V2TaNbN4 in P3m1 | SevenNet-l3i5 (machine-learned potential) | GH: 39.01 GPa | modulus of elasticity (Hill average): 110.1 GPa | elastic stiffness c11: 257.7 GPa | elastic stiffness c12: 215.3 GPa | elastic stiffness c13: 147.5 GPa | elastic stiffness c33: 318.9 GPa
CdF6Rb2Zn in No. 225 | GGA-PBEsol | GH: 29.74 GPa | modulus of elasticity (Hill average): 78.19 GPa | elastic stiffness c11: 121.7 GPa | elastic stiffness c12: 44.53 GPa | elastic stiffness c44: 24.97 GPa | Poisson's ratio (Voigt–Reuss–Hill average): 0.315
As5Ga4In in No. 160 | GFN1-xTB (tight binding) | GH: 26.11 GPa | modulus of elasticity (Hill average): 68.13 GPa | elastic stiffness c11: 96.23 GPa | elastic stiffness c12: 39.76 GPa | elastic stiffness c13: 35.55 GPa | elastic stiffness c33: 109.3 GPa
LiSSb in No. 11 | MACE-MPA-0 (machine-learned potential) | GH: 11.13 GPa | modulus of elasticity (Hill average): 28.70 GPa | Poisson's ratio (Voigt–Reuss–Hill average): 0.289 | speed of sound (longitudinal, polycrystalline): 3.224 km s⁻¹ | isotropic aggregate VS: 1.754 km s⁻¹ | ΘD (elastic): 200.3 K
Co3Fe2Ni2 in No. 160 | MEAM (force field) | GH: 82.56 GPa | modulus of elasticity (Hill average): 218.3 GPa | elastic stiffness c11: 315.2 GPa | elastic stiffness c12: 140.1 GPa | elastic stiffness c13: 145.0 GPa | elastic stiffness c33: 352.5 GPa
Ba3SnTe4 in Pm-3m | GGA-PBEsol | GH: 17.19 GPa | modulus of elasticity (Hill average): 44.15 GPa | largest normal-mode wavenumber at the simulation cell's Brillouin-zone center: 119.6 cm⁻¹ | Poisson's ratio (Voigt–Reuss–Hill average): 0.284 | speed of sound (longitudinal, polycrystalline): 3.235 km s⁻¹ | isotropic aggregate VS: 1.777 km s⁻¹
CuMo2Pt in No. 25 | PET-OMat-S (machine-learned potential) | GH: 66.38 GPa | modulus of elasticity (Hill average): 181.8 GPa | Poisson's ratio (Voigt–Reuss–Hill average): 0.369 | speed of sound (longitudinal, polycrystalline): 5.015 km s⁻¹ | isotropic aggregate VS: 2.283 km s⁻¹ | ΘD (elastic): 312.9 K
AsCdGaSe in No. 160 | GGA-PBEsol | GH: 26.85 GPa | modulus of elasticity (Hill average): 69.92 GPa | elastic stiffness c11: 96.41 GPa | elastic stiffness c12: 37.40 GPa | elastic stiffness c13: 36.40 GPa | elastic stiffness c33: 118.6 GPa